Simulation summary

Formula  Space group  Theory  Result
AgPd3  C2/m  r2SCAN  cell volume 123.5 Å³; number of formula units Z 2
ZrAl2Si  Cmcm  SCAN+rVV10  volume of the conventional unit cell (16 atoms) 264.7 Å³; volume per atom 16.55 Å³
BiCa2O6Sc  R-3  optB88-vdW  unit cell volume (hexagonal axes, 30 atoms) 403.9 Å³
B20 RuGe  P213  PBE  cell volume V (8 atoms) 117.1 Å³; volume per atom 14.64 Å³
CoWO4(CO2)  Pc  r2SCAN+U  unit-cell volume (Z = 8) 879.1 Å³
KInW2O8 (potassium indium tungstate)  P-3m1  PBEsol  cell volume V 214.9 Å³; number of formula units Z 1; volume per atom 17.91 Å³
As4Ga3In3P2  P3m1  r2SCAN  unit cell volume (12 atoms) 296.4 Å³; volume per atom 24.70 Å³
Al2Sb3Sc  P-6m2  MACE-MPA-0 (machine-learned potential)  volume of the unit cell (6 atoms) 144.9 Å³